{"compound": "Si₁₆S₃₁", "space_group": "P1", "method": "r2SCAN+rVV10", "self-trapping energy of the hole polaron [eV]": 0.73, "hole polaron level depth (ε_pol − E_VBM) [eV]": 1.48}
{"compound": "Ca4In7RhO16", "space_group": "Pm", "method": "DFT-r2SCAN", "self-trapping energy of the hole polaron [eV]": 0.51, "hole polaron level depth (ε_pol − E_VBM) [eV]": 1.11}
{"compound": "pyrochlore yttrium pyrogermanate", "method": "DFT-r2SCAN", "self-trapping energy of the hole polaron [eV]": 0.53, "hole polaron level depth (ε_pol − E_VBM) [eV]": 1.58}
{"compound": "SrSnF₆ (strontium tin fluoride)", "space_group": "R3̄", "method": "DFT-r2SCAN", "self-trapping energy of the hole polaron [eV]": 1.92, "hole polaron level depth (ε_pol − E_VBM) [eV]": 4.55}